First-principles data

compound  symmetry  theory  result
Ti2Rh  I4/mmm  r2SCAN+rVV10  volume of the conventional unit cell (6 atoms) 90.42 Å³; volume per atom 15.07 Å³
Al5As2P2Sb  Imm2  r²SCAN  volume of the conventional unit cell (20 atoms) 460.5 Å³
Cr3Ge  Pm-3n  DFT-LDA  volume of the conventional unit cell (8 atoms) 89.60 Å³
ZrGe2O6  P-31m  SevenNet-0 (machine-learned potential)  volume of the conventional unit cell (Z = 1) 97.36 Å³
BiCs3Br6  Fm-3m  DFT-LDA  volume of the conventional unit cell 1771 Å³; number of atoms in the cell 40
NbW3S8  P-6m2  GFN1-xTB (tight binding)  volume of the conventional unit cell 203.2 Å³; number of atoms in the cell 12
Fe2CrAs6  P2/m  GGA-PBE  volume of the conventional unit cell 286.6 Å³; number of atoms in the cell 18
GaAg2Y3  C2/m  HSE  volume of the conventional unit cell 286.2 Å³; number of formula units Z 2
Ga20InLa11O48  F222  HSE  volume of the conventional unit cell 4016 Å³; number of atoms in the cell 320
columbite TiO2  -  GGA-PBE  volume of the conventional unit cell (Z = 4) 126.1 Å³
AlGa2ScN4  P-42m  PET-MAD-S 1.6 (machine-learned potential)  volume of the conventional unit cell 95.02 Å³; number of atoms in the cell 8
Mg3S2Te  Cm  GGA-PBEsol  volume of the conventional unit cell (Z = 4) 617.9 Å³; volume per atom 25.75 Å³
Au5Sc  P-62m  HSE  volume of the conventional unit cell 107.6 Å³; number of atoms in the cell 6
AgCuAu2Sc2  I4/mmm  N12  volume of the conventional unit cell 415.7 Å³; number of formula units Z 4
SnRu3Sc2  P-3m1  PET-OMat-S (machine-learned potential)  volume of the conventional unit cell 99.35 Å³; number of atoms in the cell 6; volume per atom 16.56 Å³
CaMgSb  I4/mmm  MACE-MPA-0 (machine-learned potential)  volume of the conventional unit cell (12 atoms) 330.8 Å³